DFT results

r²SCAN with HSE06 band edges run on SrSnS3 in Pnma, Sr on Sn's site finished: unpaired electron count at charge -1 = 1, unpaired electron count at charge -2 = 0.00
r²SCAN+rVV10 with HSE06 band edges run on Br6CaLiY in P-31c, Na(Ca) defect (remark: further charges may be stable) finished: unpaired electron count at charge 0 = 1, unpaired electron count at charge -1 = 0.00